DFT results

Within r2SCAN+rVV10, against HSE06's band edges, In on Se's site in epsilon-InSe (P-6m2) is found to have a defect's donor level, below the conduction-band bottom of 0.60 eV, a defect's acceptor level, above the valence-band top of 0.91 eV and a defect's deepest level, from the nearer band edge of 0.55 eV.
Within r2SCAN+rVV10, against HSE06's band edges, the Cl interstitial in monoclinic ordered AgInTe1.5Se0.5 (C2) is found to have a defect's donor level, below the conduction-band bottom of 0.44 eV, a defect's acceptor level, above the valence-band top of 0.51 eV and a defect's deepest level, from the nearer band edge of 0.44 eV.